DFT results

Cs2LiPO4 (space group Cmc21), n-type conduction
functional: r2SCAN + SOC
maximum power factor divided by relaxation time at room temperature: 2.8 ×10¹⁰ W/(m K² s)
maximum power factor divided by relaxation time at 600 K: 7.5 ×10¹⁰ W/(m K² s)
maximum power factor divided by relaxation time at 900 K: 13 ×10¹⁰ W/(m K² s)

RbLaW2O8 (space group C2/m), electrons
functional: r2SCAN + SOC
remark: The electrons are so heavy that they may hop rather than move in bands, which the calculation assumes
maximum power factor divided by relaxation time at room temperature: 3.5 ×10¹⁰ W/(m K² s)
maximum power factor divided by relaxation time at 600 K: 2.9 ×10¹⁰ W/(m K² s)
maximum power factor divided by relaxation time at 900 K: 3.1 ×10¹⁰ W/(m K² s)

strontium titanate (SrTiO3) (space group P4mm), n-type conduction
functional: HSE06 + SOC
maximum power factor divided by relaxation time at room temperature: 20 ×10¹⁰ W/(m K² s)
maximum power factor divided by relaxation time at 600 K: 58 ×10¹⁰ W/(m K² s)
maximum power factor divided by relaxation time at 900 K: 97 ×10¹⁰ W/(m K² s)

ordered W0.5Mo0.5Te2 (space group Cmm2), n-type conduction
functional: HSE06 + SOC
maximum power factor divided by relaxation time at room temperature: 19 ×10¹⁰ W/(m K² s)
maximum power factor divided by relaxation time at 600 K: 48 ×10¹⁰ W/(m K² s)
maximum power factor divided by relaxation time at 900 K: 73 ×10¹⁰ W/(m K² s)

ScAl2CON (space group R-3m), p-type carriers
functional: HSE06 + SOC
maximum power factor divided by relaxation time at room temperature: 8.0 ×10¹⁰ W/(m K² s)
maximum power factor divided by relaxation time at 600 K: 16 ×10¹⁰ W/(m K² s)
maximum power factor divided by relaxation time at 900 K: 22 ×10¹⁰ W/(m K² s)

NaMg(SO4)F·2H2O (space group P21/m), electrons
functional: HSE06 + SOC
maximum power factor divided by relaxation time at room temperature: 3.0 ×10¹⁰ W/(m K² s)
maximum power factor divided by relaxation time at 600 K: 8.4 ×10¹⁰ W/(m K² s)
maximum power factor divided by relaxation time at 900 K: 15 ×10¹⁰ W/(m K² s)

BaSr2Te3 (space group P-3m1), p-type carriers
functional: HSE06 + SOC
maximum power factor divided by relaxation time at room temperature: 5.4 ×10¹⁰ W/(m K² s)
maximum power factor divided by relaxation time at 600 K: 14 ×10¹⁰ W/(m K² s)

Sr3Te2S (space group P-3m1), p-type carriers
functional: r2SCAN + SOC
maximum power factor divided by relaxation time at room temperature: 2.8 ×10¹⁰ W/(m K² s)
maximum power factor divided by relaxation time at 600 K: 7.4 ×10¹⁰ W/(m K² s)
maximum power factor divided by relaxation time at 900 K: 14 ×10¹⁰ W/(m K² s)